Calculated properties

1. CoGaLa2O6(01-12) surface [R-3, No. 148], against: InP: r2SCAN+rVV10 (remark: a learned potential puts a cut that couldn't be used 0.40 J/m² lower) surface ionisation potential from a semi-local functional 3.66 eV, surface electron affinity at the semilocal level 2.14 eV
2. AgBrCaTe [R-3m, No. 166]: PET-MAD-S 1.6+D3(BJ) (machine-learned potential) formation energy -1.44 eV atom⁻¹